Formula & Space group & Case & Method & Remark & Result \\
\hline
LiAlB14 & Imma & electrons & r²SCAN + SOC & - & S (900 K, doping 1e+18 cm⁻³) -598 uV/K; S (900 K, doping 1e+19 cm⁻³) -401 uV/K; S (900 K, doping 1e+20 cm⁻³) -211 uV/K; S (900 K, doping 1e+21 cm⁻³) -67 uV/K \\
orthorhombic thorium chromium boride (ThCr₂B₆) & Immm & free holes & r²SCAN + SOC & The undoped crystal's own electrons and holes change the coefficient by 10 μV/K or more up to 10²¹ per cm³ at 300 K, up to 10²¹ at 600 K and up to 10²¹ at 900 K, and the second set's often at heavier doping and lower temperature too. Those values hang on the overlap, and on giving electrons and holes the same relaxation time. r2SCAN can close a real gap & S (900 K, doping 1e+18 cm⁻³) 15 uV/K; S (900 K, doping 1e+19 cm⁻³) 15 uV/K; S (900 K, doping 1e+20 cm⁻³) 15 uV/K; S (900 K, doping 1e+21 cm⁻³) 17 uV/K \\
MgAs2 & I4122 & holes & HSE06 + SOC & - & S (900 K, doping 1e+18 cm⁻³) 584 uV/K; S (900 K, doping 1e+19 cm⁻³) 389 uV/K; S (900 K, doping 1e+20 cm⁻³) 220 uV/K; S (900 K, doping 1e+21 cm⁻³) 141 uV/K \\
Rb3VO(CO3)(O2)2 & Cm & holes & HSE06 + SOC & The holes are so heavy that they may hop rather than move in bands, which the calculation assumes & S (900 K, doping 1e+18 cm⁻³) 801 uV/K; S (900 K, doping 1e+19 cm⁻³) 603 uV/K; S (900 K, doping 1e+20 cm⁻³) 404 uV/K; S (900 K, doping 1e+21 cm⁻³) 200 uV/K \\
triclinic palladium gold fluoride (PdAu₂F₆) & P1̄ & free holes & r²SCAN + SOC & The undoped crystal's own electrons and holes change the coefficient by 10 μV/K or more up to 10²⁰ per cm³ at 600 K and up to 10²¹ at 900 K, and the second set's often at heavier doping and lower temperature too. Those values, of which some even have their sign reversed, hang on the gap, and on giving electrons and holes the same relaxation time. r2SCAN usually makes a gap too narrow. HSE06 gives these bands a gap of 1.90 eV; The holes are so heavy that they may hop rather than move in bands, which the calculation assumes & S (900 K, doping 1e+18 cm⁻³) -320 uV/K; S (900 K, doping 1e+19 cm⁻³) -314 uV/K; S (900 K, doping 1e+20 cm⁻³) -199 uV/K; S (900 K, doping 1e+21 cm⁻³) 190 uV/K \\
orthorhombic lead zirconium titanium oxide (Pb₅Zr₂Ti₃O₁₅) & Pmm2 & free holes & r²SCAN + SOC & - & S (900 K, doping 1e+18 cm⁻³) 632 uV/K; S (900 K, doping 1e+19 cm⁻³) 434 uV/K; S (900 K, doping 1e+20 cm⁻³) 242 uV/K; S (900 K, doping 1e+21 cm⁻³) 103 uV/K \\
InSiP3 & Pnma & holes & r²SCAN + SOC & The undoped crystal's own electrons and holes change the coefficient by 10 μV/K or more up to 10¹⁸ per cm³ at 300 K, up to 10¹⁹ at 600 K and up to 10²⁰ at 900 K, and the second set's often at heavier doping and lower temperature too. Those values, of which some even have their sign reversed, hang on the gap, and on giving electrons and holes the same relaxation time. r2SCAN usually makes a gap too narrow. HSE06 gives these bands a gap of 0.50 eV & S (900 K, doping 1e+18 cm⁻³) -27 uV/K; S (900 K, doping 1e+19 cm⁻³) 10 uV/K; S (900 K, doping 1e+20 cm⁻³) 156 uV/K \\
PMCA Cu₂ZnSnS₄ & - & electrons in the conduction band & r²SCAN + SOC & The undoped crystal's own electrons and holes change the coefficient by 10 μV/K or more up to 10¹⁸ per cm³ at 300 K, up to 10¹⁹ at 600 K and up to 10²⁰ at 900 K, and the second set's often at heavier doping and lower temperature too. Those values hang on the gap, and on giving electrons and holes the same relaxation time. r2SCAN usually makes a gap too narrow. HSE06 gives these bands a gap of 0.98 eV & S (900 K, doping 1e+18 cm⁻³) -71 uV/K; S (900 K, doping 1e+19 cm⁻³) -99 uV/K; S (900 K, doping 1e+20 cm⁻³) -138 uV/K \\
hexagonal tungsten selenide (WSe₂) & P6̄m2 & free holes & HSE06 + SOC & - & S (900 K, doping 1e+18 cm⁻³) 672 uV/K; S (900 K, doping 1e+19 cm⁻³) 474 uV/K; S (900 K, doping 1e+20 cm⁻³) 278 uV/K; S (900 K, doping 1e+21 cm⁻³) 98 uV/K \\
monoclinic copper cadmium gallium sulfide (CuCd₂GaS₄) & Cm & electrons in the conduction band & HSE06 + SOC & - & S (900 K, doping 1e+18 cm⁻³) -435 uV/K; S (900 K, doping 1e+19 cm⁻³) -245 uV/K; S (900 K, doping 1e+20 cm⁻³) -98 uV/K \\
cubic palladium indium gallium oxide (PdIn₆Ga₂O₈) & Fm3̄m & electrons in the conduction band & HSE06 + SOC & - & S (900 K, doping 1e+18 cm⁻³) -440 uV/K; S (900 K, doping 1e+19 cm⁻³) -249 uV/K; S (900 K, doping 1e+20 cm⁻³) -107 uV/K \\
monoclinic InGeS₃ & C2/m & electrons in the conduction band & r²SCAN + SOC & The undoped crystal's own electrons and holes change the coefficient by 10 μV/K or more up to 10¹⁸ per cm³ at 900 K, and the second set's often at heavier doping and lower temperature too. Those values hang on the gap, and on giving electrons and holes the same relaxation time. r2SCAN usually makes a gap too narrow. HSE06 gives these bands a gap of 1.41 eV & S (900 K, doping 1e+18 cm⁻³) -522 uV/K; S (900 K, doping 1e+19 cm⁻³) -414 uV/K; S (900 K, doping 1e+20 cm⁻³) -224 uV/K; S (900 K, doping 1e+21 cm⁻³) -71 uV/K \\
monoclinic calcium aluminum oxide (CaAl₂O₄) & P2₁/m & free holes & r²SCAN + SOC & - & S (900 K, doping 1e+18 cm⁻³) 735 uV/K; S (900 K, doping 1e+19 cm⁻³) 537 uV/K; S (900 K, doping 1e+20 cm⁻³) 341 uV/K; S (900 K, doping 1e+21 cm⁻³) 168 uV/K \\
A15 Ta₃Sb & - & free holes & r²SCAN + SOC & The undoped crystal's own electrons and holes change the coefficient by 10 μV/K or more up to 10²¹ per cm³ at 300 K, up to 10²¹ at 600 K and up to 10²¹ at 900 K, and the second set's often at heavier doping and lower temperature too. Those values hang on the overlap, and on giving electrons and holes the same relaxation time. HSE06 gives these bands no gap & S (900 K, doping 1e+18 cm⁻³) 14 uV/K; S (900 K, doping 1e+19 cm⁻³) 15 uV/K; S (900 K, doping 1e+20 cm⁻³) 18 uV/K; S (900 K, doping 1e+21 cm⁻³) 45 uV/K \\
tetragonal ZrCuSiAs & P4/nmm & free holes & r²SCAN + SOC & The undoped crystal's own electrons and holes change the coefficient by 10 μV/K or more up to 10²¹ per cm³ at 300 K, up to 10²¹ at 600 K and up to 10²¹ at 900 K, and the second set's often at heavier doping and lower temperature too. Those values, of which some even have their sign reversed, hang on the overlap, and on giving electrons and holes the same relaxation time. r2SCAN can close a real gap. HSE06 gives these bands no gap & S (900 K, doping 1e+18 cm⁻³) -18 uV/K; S (900 K, doping 1e+19 cm⁻³) -18 uV/K; S (900 K, doping 1e+20 cm⁻³) -18 uV/K; S (900 K, doping 1e+21 cm⁻³) -14 uV/K \\
LaBiS3 & P21/m & holes & HSE06 + SOC & - & S (900 K, doping 1e+18 cm⁻³) 686 uV/K; S (900 K, doping 1e+19 cm⁻³) 492 uV/K; S (900 K, doping 1e+20 cm⁻³) 295 uV/K; S (900 K, doping 1e+21 cm⁻³) 104 uV/K \\
rhombohedral ScSbSe₃ & R3m & free holes & r²SCAN + SOC & The undoped crystal's own electrons and holes change the coefficient by 10 μV/K or more up to 10¹⁸ per cm³ at 900 K, and the second set's often at heavier doping and lower temperature too. Those values hang on the gap, and on giving electrons and holes the same relaxation time. r2SCAN usually makes a gap too narrow. HSE06 gives these bands a gap of 0.98 eV & S (900 K, doping 1e+18 cm⁻³) 454 uV/K; S (900 K, doping 1e+19 cm⁻³) 400 uV/K; S (900 K, doping 1e+20 cm⁻³) 213 uV/K; S (900 K, doping 1e+21 cm⁻³) 58 uV/K \\
RbErS2 & R-3m & holes & HSE06 & - & S (900 K, doping 1e+18 cm⁻³) 710 uV/K; S (900 K, doping 1e+19 cm⁻³) 512 uV/K; S (900 K, doping 1e+20 cm⁻³) 316 uV/K; S (900 K, doping 1e+21 cm⁻³) 144 uV/K \\
orthorhombic Ba₅ZrN₄F₂ & Amm2 & free holes & r²SCAN + SOC & The undoped crystal's own electrons and holes change the coefficient by 10 μV/K or more up to 10¹⁸ per cm³ at 900 K, and the second set's often at heavier doping and lower temperature too. Those values hang on the gap, and on giving electrons and holes the same relaxation time. r2SCAN usually makes a gap too narrow. HSE06 gives these bands a gap of 1.81 eV & S (900 K, doping 1e+18 cm⁻³) 728 uV/K; S (900 K, doping 1e+19 cm⁻³) 545 uV/K; S (900 K, doping 1e+20 cm⁻³) 348 uV/K; S (900 K, doping 1e+21 cm⁻³) 163 uV/K \\
orthorhombic Cd₂GeAs₄ & Pnma & electrons in the conduction band & r²SCAN + SOC & The undoped crystal's own electrons and holes change the coefficient by 10 μV/K or more up to 10¹⁸ per cm³ at 600 K and up to 10¹⁹ at 900 K, and the second set's often at heavier doping and lower temperature too. Those values hang on the gap, and on giving electrons and holes the same relaxation time. r2SCAN usually makes a gap too narrow. HSE06 gives these bands a gap of 0.66 eV & S (900 K, doping 1e+18 cm⁻³) -187 uV/K; S (900 K, doping 1e+19 cm⁻³) -305 uV/K; S (900 K, doping 1e+20 cm⁻³) -200 uV/K; S (900 K, doping 1e+21 cm⁻³) -59 uV/K \\
Cd2Os(CN)6 & P-31m & holes & HSE06 + SOC & - & S (900 K, doping 1e+18 cm⁻³) 716 uV/K; S (900 K, doping 1e+19 cm⁻³) 518 uV/K; S (900 K, doping 1e+20 cm⁻³) 322 uV/K; S (900 K, doping 1e+21 cm⁻³) 142 uV/K \\
La2AgP2O & C2/m & electrons & r²SCAN + SOC & The undoped crystal's own electrons and holes change the coefficient by 10 μV/K or more up to 10¹⁹ per cm³ at 600 K and up to 10²⁰ at 900 K, and the second set's often at heavier doping and lower temperature too. Those values, of which some even have their sign reversed, hang on the gap, and on giving electrons and holes the same relaxation time. r2SCAN usually makes a gap too narrow. HSE06 gives these bands a gap of 0.57 eV & S (900 K, doping 1e+18 cm⁻³) 12 uV/K; S (900 K, doping 1e+19 cm⁻³) -77 uV/K; S (900 K, doping 1e+20 cm⁻³) -212 uV/K; S (900 K, doping 1e+21 cm⁻³) -80 uV/K \\
hafnium zirconium oxide (HfZrO₄) & P4/nbm & free holes & r²SCAN + SOC & - & S (900 K, doping 1e+18 cm⁻³) 924 uV/K; S (900 K, doping 1e+19 cm⁻³) 726 uV/K; S (900 K, doping 1e+20 cm⁻³) 527 uV/K; S (900 K, doping 1e+21 cm⁻³) 329 uV/K \\
monoclinic BaSe₂O₅ & P2₁/c & electrons in the conduction band & HSE06 + SOC & - & S (900 K, doping 1e+18 cm⁻³) -766 uV/K; S (900 K, doping 1e+19 cm⁻³) -568 uV/K; S (900 K, doping 1e+20 cm⁻³) -369 uV/K; S (900 K, doping 1e+21 cm⁻³) -171 uV/K \\